First-principles data

monoclinic Cr₂AlAg₂S₆ (C2/m) | r2SCAN | single-crystal elastic constant C11: 112 GPa | single-crystal elastic constant C12: 33.4 GPa | single-crystal elastic constant C13: 31.6 GPa | single-crystal elastic constant C22: 118 GPa | single-crystal elastic constant C23: 23.7 GPa | single-crystal elastic constant C33: 170 GPa
orthorhombic Zn₃Y₂ (Cmcm) | r2SCAN | magnetic moment per atom: 0.08 Bohr magnetons per atom
Sc2InGaO6 (P-3m1), -3% uniaxial strain along [0001], other dimensions held | PBEsol | lowest optical phonon frequency at Γ (imaginary shown as negative): 72.94 cm^-1
rhombohedral ZrHf₄N₅ (R3̄m) | r2SCAN | magnetic moment per atom: 0.00 Bohr magnetons per atom
amorphous P₈Se₉₂ (at.%) | r²SCAN+rVV10 (remark: a learned potential made the glass) | average Born effective charge of P: 1.45 e | average Born effective charge of Se: -0.13 e
hexagonal ZrO (P6̄2m) | revTPSS | density of states N(E) averaged over approximately EF ± 0.2 eV: 0.044 states/eV per atom
monoclinic RhCoZr₂ (P2₁/m) | r2SCAN | shear modulus: 48.7 GPa | E: 131 GPa | lateral contraction ratio ν: 0.35 | density: 8.32 g/cc | modulus of hydrostatic compression: 143 GPa | universal elastic anisotropy (AU): 0.40
trigonal PdNi₂F₆ (P3̄1m) | r²SCAN+U | energy above the hull (EAH): 14 meV atom⁻¹ | density: 5.21 g/cc
rhombohedral RuLaBa₂O₆ (R3̄) | r2SCAN | average electron effective mass: 1.10 m_0
orthorhombic Li₂SiSe₃ (Cmc2₁) | PBEsol | average electron effective mass: 0.53 m_0
Sc4AsSe3 (Cmmm) | PET-OMat-S (machine-learned potential) | lowest optical phonon frequency at Γ (imaginary shown as negative): 73.74 cm^-1
Ni2Pt6Ge (C2/m) | r2SCAN | μ_0M_s: 0.24 T | spin polarization at the Fermi level: -30 %